Computed values

Within optPBE-vdW, Ca4Ag2Ga (space group R-3m) (remark: doubtful: it includes the strain energy of another functional's geometry) is found to have an enthalpy of formation of -0.34 eV/atom.
Within r²SCAN, CsLu2Cu3Se5 (space group No. 63) is found to have an enthalpy of formation of -1.26 eV/atom.
β-HfNCl was studied in optB88-vdW (remark: doubtful: it relaxed to a cell whose proportions differ from the given one's by over 8%), where its enthalpy of formation equals -2.25 eV/atom.
Within r²SCAN, Ag2Au5Al2 (space group No. 12) is found to have an enthalpy of formation of -0.21 eV/atom.
Within PET-OMAD-S (machine-learned potential), Zr8Rh2CuAg (space group Pmmm) (1 + 1 superlattice) is found to have an enthalpy of formation of -0.33 eV/atom.
spinel ZnGa2O4 (space group Fd-3m) was studied in r²SCAN, where its enthalpy of formation equals -2.01 eV/atom.
Within r2SCAN+rVV10, CdSbP (space group No. 5) is found to have an enthalpy of formation of -0.05 eV/atom.
Within LDA, BiSc3Se6 (space group No. 6) is found to have an enthalpy of formation of -1.36 eV/atom.
Within r²SCAN, GdTa4O12 (space group Pm) is found to have an enthalpy of formation of -3.06 eV/atom.
Al5SbTe2 (space group No. 121) was studied in r2SCAN+rVV10, where its enthalpy of formation equals -0.09 eV/atom.
LiYSe2 (space group No. 164) was studied in PET-OMAD-S+D3(BJ) (machine-learned potential), where its enthalpy of formation equals -1.72 eV/atom.
Within AM05, SrZnAsH (space group R-3m) (remark: doubtful: it includes the strain energy of another functional's geometry) is found to have an enthalpy of formation of -0.70 eV/atom.